{"formula": "rhombohedral ZrSnSe2", "sg": "No. 166", "xc": "r2SCAN+rVV10", "electric field gradient V_zz at Se [×10²¹ V/m²]": 10.0, "EFG asymmetry parameter η at the Se site": 0.00}
{"formula": "orthorhombic ordered HfGa0.5Al0.5", "sg": "No. 38", "xc": "DFT-r2SCAN", "electric field gradient V_zz at Ga [×10²¹ V/m²]": 5.90, "EFG asymmetry parameter η at the Ga site": 0.15, "magnitude of the Ga quadrupole coupling constant [MHz]": 24.4, "position of the highest-frequency peak in the gallium NQR spectrum [MHz]": 12.2, "electric field gradient V_zz at Al [×10²¹ V/m²]": 1.48, "EFG asymmetry parameter η at the Al site": 0.48}
{"formula": "tetragonal MgIr2Ga", "sg": "No. 123", "xc": "DFT-r2SCAN", "electric field gradient V_zz at Mg [×10²¹ V/m²]": -0.61, "EFG asymmetry parameter η at the Mg site": 0.00, "magnitude of the Mg quadrupole coupling constant [MHz]": 2.93, "position of the highest-frequency peak in the magnesium NQR spectrum [MHz]": 0.880, "electric field gradient V_zz at Ga [×10²¹ V/m²]": 2.63, "EFG asymmetry parameter η at the Ga site": 0.00}
{"formula": "monoclinic RbPbVO5", "sg": "No. 15", "xc": "DFT-r2SCAN", "electric field gradient V_zz at Rb [×10²¹ V/m²]": 5.73, "EFG asymmetry parameter η at the Rb site": 0.75, "magnitude of the Rb quadrupole coupling constant [MHz]": 18.5, "position of the highest-frequency peak in the rubidium NQR spectrum [MHz]": 10.1, "electric field gradient V_zz at Pb [×10²¹ V/m²]": -40.9, "EFG asymmetry parameter η at the Pb site": 0.57}
{"formula": "orthorhombic Sr2MgZrS5", "sg": "No. 36", "xc": "DFT-r2SCAN", "electric field gradient V_zz at Mg [×10²¹ V/m²]": 2.36, "EFG asymmetry parameter η at the Mg site": 0.65, "magnitude of the Mg quadrupole coupling constant [MHz]": 11.4, "position of the highest-frequency peak in the magnesium NQR spectrum [MHz]": 3.19, "electric field gradient V_zz at Zr [×10²¹ V/m²]": -6.05, "EFG asymmetry parameter η at the Zr site": 0.59}
{"formula": "tetragonal Rb3CdH5", "sg": "No. 140", "xc": "DFT-r2SCAN", "electric field gradient V_zz at Cd [×10²¹ V/m²]": -2.50, "EFG asymmetry parameter η at the Cd site": 0.00}
{"formula": "Sc4CuZn", "sg": "P4/mmm", "xc": "DFT-r2SCAN", "electric field gradient V_zz at Cu [×10²¹ V/m²]": -0.57, "EFG asymmetry parameter η at the Cu site": 0.00, "magnitude of the Cu quadrupole coupling constant [MHz]": 3.04, "position of the highest-frequency peak in the copper NQR spectrum [MHz]": 1.52, "electric field gradient V_zz at Zn [×10²¹ V/m²]": -1.40, "EFG asymmetry parameter η at the Zn site": 0.00}
{"formula": "VSi2", "sg": "I4/mmm", "xc": "DFT-r2SCAN", "electric field gradient V_zz at V [×10²¹ V/m²]": -1.84, "EFG asymmetry parameter η at the V site": 0.00, "magnitude of the V quadrupole coupling constant [MHz]": 2.32, "position of the highest-frequency peak in the vanadium NQR spectrum [MHz]": 0.497, "electric field gradient V_zz at Si [×10²¹ V/m²]": -0.86, "EFG asymmetry parameter η at the Si site": 0.00}